Computed values

tetragonal LaPt2ZnSi [P4/nmm] by r²SCAN → cell volume V 188.2 Å³, number of atoms in the cell 10, volume per atom 18.82 Å³
monoclinic AgAuF4 [C2/m] by r²SCAN → volume of the conventional unit cell (12 atoms) 182.5 Å³, volume per atom 15.21 Å³
monoclinic Si2TeS [Pm] by r2SCAN+rVV10 → volume of the conventional unit cell (4 atoms) 92.24 Å³, volume per atom 23.06 Å³
orthorhombic Fe4CoCu3B4 [Amm2] by GGA-PBEsol → volume of the conventional unit cell 213.1 Å³, number of formula units Z 2, volume per atom 8.877 Å³
rhombohedral BN [R3m] by r2SCAN+rVV10 → unit cell volume (hexagonal axes) 105.8 Å³, number of atoms in the cell 18
trigonal PbMgS2 [P3m1] by r²SCAN → unit cell volume 112.6 Å³, number of formula units Z 1
cubic Cd3HgS4 [P-43m] by Stillinger-Weber (force field) → unit cell volume 199.3 Å³, number of formula units Z 1, volume per atom 24.91 Å³
tetragonal K2HgSnTe4 [I-42m] by HSE06 → volume of the unit cell (16 atoms) 568.0 Å³
cubic Mg6SiO8 [Fm-3m] by r2SCAN+rVV10 → volume of the conventional unit cell 569.4 Å³, number of formula units Z 4
tetragonal Ba2PdAu4Ga3 [P-4m2] by r²SCAN → unit-cell volume 227.6 Å³, number of formula units Z 1
Sc6RuTe2 [P-62m] by r²SCAN → conventional cell volume (9 atoms) 198.7 Å³
trigonal Li2WF6 [P-31c] by r²SCAN → unit cell volume (Z = 2) 195.8 Å³